DFT results

[r2SCAN meta-GGA] GaO4Os (No. 14): total spin moment = 0.00 μB per formula unit